DFT results

Within r2SCAN with HSE06 band edges, a Cr substitutional on Te in trigonal YAlTeO$_6$ (P$\bar{3}$1c, No. 163) (remark: further charges may be stable) is found to have a trap level E$_t$ − E$_v$ (+/0) of 1.29 eV, a trap depth E$_c$ − E$_t$ (+/0) of 4.35 eV, a trap level E$_t$ − E$_v$ (0/-) of 2.42 eV, a trap depth E$_c$ − E$_t$ (0/-) of 3.21 eV, a trap level E$_t$ − E$_v$ (-/2-) of 3.21 eV and a trap depth E$_c$ − E$_t$ (-/2-) of 2.42 eV.
A Ti-site vacancy in lithium niobate-type MgTiO$_3$ was studied in HSE06 (remark: further charges may be stable), where its trap level E$_t$ − E$_v$ (4+/3+) equals 1.13 eV, its trap depth E$_c$ − E$_t$ (4+/3+) equals 3.98 eV, its trap level E$_t$ − E$_v$ (+/0) equals 1.94 eV and its trap depth E$_c$ − E$_t$ (+/0) equals 3.17 eV.
tetragonal Th$_3$Ge$_2$ (P4/mbm, No. 127) was studied in r2SCAN, where its 4p orbital population per Ge atom (occupied states) equals 2.7 and its E$_F$-referenced center of mass of the occupied Ge 4p partial DOS equals -2.27 eV.
orthorhombic Cr$_3$GeC (Cmcm, No. 63) was studied in r2SCAN+SOC, where its magnetocrystalline anisotropy constant equals 1.08 MJ/m³ and its magnetic anisotropy energy (MAE) equals 0.13 meV per magnetic atom.